Computed values

Calculations on the (011) surface of orthorhombic ScMo3B8 [Fmmm, #69] with r2SCAN yield a γ_surf of 2.21 J/m2.

With HSE06 + SOC, we obtain for n-type conduction in monoclinic BiInO4 [P2/c, #13] a largest ratio of power factor to scattering time at 300 K of 1.7 ×10¹⁰ W/(m K² s), a largest ratio of power factor to scattering time at 600 K of 4.6 ×10¹⁰ W/(m K² s) and a largest ratio of power factor to scattering time at 900 K of 8.2 ×10¹⁰ W/(m K² s).

Calculations on tetragonal NbNi2 [I4/mmm, #139] with PET-OMat-S (machine-learned potential) yield a lowest zone-center optical phonon frequency (negative if imaginary) of 182.1 cm-1.

With r2SCAN, we obtain for Cu2Zn [Cmcm] (remark: metallic, and in good metals electrons carry most of the heat) a bulk/shear modulus ratio of 2.97, a longitudinal sound velocity of 4.86 km/s, a transverse sound velocity of 2.34 km/s, a Debye velocity of 2.63 km/s, a Debye temperature TD of 342 K and a minimum lattice thermal conductivity of 1.0 W m-1 K-1.